We ran r2SCAN+rVV10 on cubic In3AlSb4 [P-43m, cubic] and found that its formation energy is -0.2 eV per atom. When tetragonal Cs3Ag2Br7 [I4/mmm, tetragonal] is calculated with r2SCAN+rVV10, the formation energy is -1.3 eV per atom. We ran DFT-r2SCAN on CdHg5S2Te4 [P3m1] and found that its formation energy is -0.2 eV per atom. We ran r2SCAN+U on monoclinic NiFe3O6 [P21, monoclinic] and found that its formation energy is -1.5 eV per atom. We ran DFT-PBEsol on tetragonal LiLu2AuO2Te2 [P-4m2, tetragonal] and found that its formation energy is -2.0 eV per atom. When monoclinic C22H10F6 [P21/c, monoclinic] is calculated with r2SCAN+rVV10, the formation energy is -0.3 eV per atom. When monoclinic BeHg3TeSe3 [Cm, monoclinic] is calculated with DFT-PBEsol, the formation energy is -0.2 eV per atom. We ran MACE-MPA-0 (machine-learned potential) on trigonal YbMg2Sb2 [P-3m1, trigonal] and found that its formation energy is -0.7 eV per atom. We ran r2SCAN+rVV10 on rhombohedral In6Sn7 [R-3m, rhombohedral] and found that its formation energy is 0.1 eV per atom. We ran SOGGA11 on tetragonal YPd2Ge2 [P4/nmm, tetragonal] and found that its formation energy is -0.9 eV per atom. We ran DFT-HSE06 on tetragonal Sc2TiGaC [P4/mmm, tetragonal] and found that its formation energy is -0.7 eV per atom. We ran DFT-r2SCAN on InGaF6 [P-31c] and found that its formation energy is -2.9 eV per atom. We ran DFT-PBEsol on LiVO3 [R3c] and found that its formation energy is -2.4 eV per atom. We ran DFT-r2SCAN on cubic YAg3Pd4O12 [Im-3, cubic] and found that its formation energy is -0.8 eV per atom. When NiSn2 [Fm-3m] is calculated with DFT (LDA), the formation energy is -0.2 eV per atom. We ran DFT-r2SCAN on orthorhombic SnGeSi2O8 [Immm, orthorhombic] and found that its formation energy is -2.3 eV per atom. We ran DFT-r2SCAN on monoclinic Nb3V2Ge [C2, monoclinic] and found that its formation energy is -0.3 eV per atom. We ran DFT-r2SCAN on orthorhombic CrMo2Co6Zn3 [Cmmm, orthorhombic] and found that its formation energy is 0.1 eV per atom. We ran DFT (LDA) on cubic Y2CuAl [Fm-3m, cubic] and found that its formation energy is -0.3 eV per atom. When hexagonal Ti4GaSiC2 [P-6m2, hexagonal] is calculated with DFT-PBEsol, the formation energy is -0.9 eV per atom. When cubic KLi3Pa4S12 [Im-3, cubic] is calculated with DFT-r2SCAN, the formation energy is -1.7 eV per atom. When rocksalt CaSe [Fm-3m, cubic] is calculated with BEEF-vdW, with its ensemble's spread, the formation energy is -2.1 eV per atom. Experimentally, CaSe (Fm-3m) has a formation enthalpy of -368.2 kJ/mol (B1, 298.15 K). When BaCa2Mg [P4mm] is calculated with DFT-HSE06, the formation energy is 0.0 eV per atom. When Sc3WN4 [P2/c] is calculated with DFT (LDA) (remark: doubtful: it includes the strain energy of another functional's geometry), the formation energy is -2.2 eV per atom.